## Sn8Ba13Si6As22 (I-42m, No. 121), As vacancy (VAs), lattice site 8i, frac. coords [0.17, 0.17, 0.97]
HSE06 results
remark: further charges may be stable
ε(+/−) − Ev: 0.87 eV
Ec − ε(+/−): 0.31 eV